Simulation summary

rhombohedral C3 Nb2 Ta1 (space group No. 160) by DFT-r2SCAN → conventional cell volume (hexagonal axes) 402.8 Å³, number of atoms in the cell 36
SrHg2Ga2 (space group I4/mmm) by MACE-MPA-0 (machine-learned potential) → unit cell volume (Z = 2) 252.9 Å³
orthorhombic Be2 S1 Se2 Zn1 (space group No. 36) by vdW-DF3-opt2 → cell volume (24 atoms) 428.1 Å³, volume per atom 17.84 Å³
hexagonal Fe1 Rh3 Y2 (space group No. 194) by DFT-r2SCAN → conventional cell volume 210.2 Å³, number of atoms in the cell 12
B3 magnesium telluride by DFT-r2SCAN → conventional cell volume (Z = 4) 270.3 Å³
WRu3 (space group Pmmm) by SCAN → cell volume V 56.02 Å³, number of formula units Z 1
cubic Al1 Cu4 Hf1 (space group No. 216) by DFT (LDA) → unit cell volume 312.2 Å³, number of formula units Z 4, volume per atom 13.01 Å³
trigonal Cd6 S3 Se1 Te2 (space group No. 156) by DFT-r2SCAN → unit cell volume (Z = 1) 348.3 Å³
tetragonal Al1 Fe1 Ge1 (space group No. 129) by SevenNet-l3i5 (machine-learned potential) → conventional cell volume 86.92 Å³, number of formula units Z 2
Mg2LaBiO6 (space group R-3) by SevenNet-l3i5 (machine-learned potential) → unit cell volume (hexagonal axes, 30 atoms) 426.4 Å³
monoclinic Ge1 Si3 Sn2 (space group No. 8) by DFT-r2SCAN → cell volume V 297.8 Å³, number of formula units Z 2
monoclinic C12H10O2S2 (space group No. 14) by r2SCAN+rVV10 → unit-cell volume 531.4 Å³, number of atoms in the cell 52, volume per atom 10.22 Å³